Computed values

Formula  Space group  Theory  Result
Co(PF6)2  P-1  r²SCAN+U+rVV10  C44 21.1 GPa; C55 18.0 GPa; C66 20.2 GPa; C14 -3.9 GPa; C15 -1.3 GPa; C16 -3.4 GPa
C6H4BrNO  P21, No. 4  TASK  calculated minimum direct energy gap 1.233 eV